[r²SCAN] Zr₂Hf [#63]: volume of the conventional unit cell = 277.3 Å³, number of formula units Z = 4
[rVV10] BiSb₃Se₄Cl₄ [#8]: volume of the conventional unit cell = 705.1 Å³, number of atoms in the cell = 24
[r²SCAN] AuScSi [#187]: volume of the conventional unit cell = 106.0 Å³, number of formula units Z = 2, volume per atom = 17.66 Å³
[PBEsol] ordered Hf₀.₅Zr₀.₅N [#59]: volume of the conventional unit cell (8 atoms) = 92.56 Å³
[r²SCAN] AuCuPd₂Sc₂ [#38]: volume of the conventional unit cell = 201.5 Å³, number of atoms in the cell = 12
[SevenNet-0 (machine-learned potential)] AgZr₂Y₂ [#139] (remark: doubtful: it relaxed to a cell whose proportions differ from the given one's by over 8%): volume of the conventional unit cell = 258.1 Å³, number of atoms in the cell = 10, volume per atom = 25.81 Å³
[PBEsol] LiAlW2O8 [P-3m1]: volume of the conventional unit cell = 153.1 Å³, number of atoms in the cell = 12, volume per atom = 12.76 Å³
[PET-OMat-S (machine-learned potential)] In₃PtNi [#10]: volume of the conventional unit cell (Z = 2) = 196.6 Å³
[PBEsol] GaIn₄As₃P₂ [#44]: volume of the conventional unit cell = 418.5 Å³, number of atoms in the cell = 20
[GFN1-xTB (tight binding)] rock-salt InP: volume of the conventional unit cell (8 atoms) = 160.8 Å³, volume per atom = 20.10 Å³
[PET-OMAD-S (machine-learned potential)] Ag₄La₅Si [#123]: volume of the conventional unit cell (Z = 1) = 260.1 Å³, volume per atom = 26.01 Å³
[RPBE] rock-salt RbI: volume of the conventional unit cell (8 atoms) = 465.8 Å³, volume per atom = 58.23 Å³